When TiB in Pnma is calculated with r2SCAN, the longest Ti bond length in the first coordination shell is 2.547 Å.
When Ti4MoWC4 in Pm (+0.75% biaxial strain in the (001) plane) is calculated with r2SCAN, the longest Ti bond length in the first coordination shell is 2.196 Å and the strain along the (001) plane normal is -0.453 %.